DFT results

Task: estimate the r²SCAN result for CaPd2Al10 (Cmcm).
Answer: electronic density of states at the Fermi level N(E$_{F}$) 0.34 per eV per atom

Q: What does r²SCAN give for Y$_{2}$In$_{3}$Ge$_{3}$ (Pmmm, no. 47)?
A: The electronic density of states at the Fermi level N(E$_{F}$) is 0.44 per eV per atom.

Q: What does r²SCAN give for Hf$_{2}$NbGa$_{2}$ (P4/mbm, no. 127)?
A: The electronic density of states at the Fermi level N(E$_{F}$) is 0.70 per eV per atom.

Q: What does r²SCAN give for BaHg6 (Pnma)?
A: The electronic density of states at the Fermi level N(E$_{F}$) is 0.45 per eV per atom.

Q: What does r²SCAN give for Ti$_{2}$NbAs$_{2}$ (P4/mbm, no. 127)?
A: The electronic density of states at the Fermi level N(E$_{F}$) is 0.58 per eV per atom.

Task: estimate the r²SCAN result for CoRh2 (P-3m1).
Answer: electronic density of states at the Fermi level N(E$_{F}$) 1.06 per eV per atom

Q: What does r²SCAN give for Mg$_{4}$TaPt$_{5}$ (P4/mmm, no. 123)?
A: The electronic density of states at the Fermi level N(E$_{F}$) is 0.34 per eV per atom.

Task: estimate the r²SCAN result for Mn3FeCo4 (P4/mmm).
Answer: electronic density of states at the Fermi level N(E$_{F}$) 0.64 per eV per atom

Q: What does r²SCAN give for CaZn2Ge2 (C2/m)?
A: The electronic density of states at the Fermi level N(E$_{F}$) is 0.11 per eV per atom.

Task: estimate the r²SCAN result for LaZn$_{2}$Si$_{2}$ (P4/mmm, no. 123).
Answer: electronic density of states at the Fermi level N(E$_{F}$) 0.28 per eV per atom

Q: What does r²SCAN+rVV10 give for Ag$_{2}$SbTe$_{2}$Se (Cmc2$_{1}$, no. 36)?
A: The electronic density of states at the Fermi level N(E$_{F}$) is 0.60 per eV per atom.

Q: What does r²SCAN+rVV10 give for WSe2 (C2/m)?
A: The electronic density of states at the Fermi level N(E$_{F}$) is 0.13 per eV per atom.

Q: What does r²SCAN give for Mn$_{3}$Au$_{11}$ (C2/m, no. 12)?
A: The electronic density of states at the Fermi level N(E$_{F}$) is 0.29 per eV per atom.

Task: estimate the r²SCAN result for La5YS6 (C2/m).
Answer: electronic density of states at the Fermi level N(E$_{F}$) 0.59 per eV per atom

Q: What does r²SCAN give for ZrMo (P4/nmm, no. 129)?
A: The electronic density of states at the Fermi level N(E$_{F}$) is 0.90 per eV per atom.

Q: What does r²SCAN give for HfIn$_{2}$ (Pnma, no. 62)?
A: The electronic density of states at the Fermi level N(E$_{F}$) is 0.31 per eV per atom.

Q: What does r²SCAN+rVV10 give for Y$_{2}$ScSb$_{3}$ (C2/m, no. 12)?
A: The electronic density of states at the Fermi level N(E$_{F}$) is 0.12 per eV per atom.

Q: What does r²SCAN give for YScPt$_{4}$Si$_{2}$ (Amm2, no. 38)?
A: The electronic density of states at the Fermi level N(E$_{F}$) is 0.26 per eV per atom.

Q: What does r²SCAN give for Ca2Rh4Ge3Sb (P-4m2)?
A: The electronic density of states at the Fermi level N(E$_{F}$) is 0.46 per eV per atom.

Q: What does r²SCAN give for Y$_{2}$Cr$_{2}$Co$_{15}$ (R$\bar{3}$m, no. 166)?
A: The electronic density of states at the Fermi level N(E$_{F}$) is 0.83 per eV per atom.

Task: estimate the r²SCAN result for Y3RhIr2Zn3 (P-62m).
Answer: electronic density of states at the Fermi level N(E$_{F}$) 0.43 per eV per atom

Q: What does r²SCAN give for ordered Mg$_{2}$In$_{0.5}$Ga$_{0.5}$ (C2/m, no. 12)?
A: The electronic density of states at the Fermi level N(E$_{F}$) is 0.30 per eV per atom.

Task: estimate the r²SCAN result for CrPt9Zn2 (P4/mmm).
Answer: electronic density of states at the Fermi level N(E$_{F}$) 0.85 per eV per atom

Task: estimate the r²SCAN result for Y$_{2}$ZrNiCu$_{2}$Al$_{3}$ (Amm2, no. 38).
Answer: electronic density of states at the Fermi level N(E$_{F}$) 0.72 per eV per atom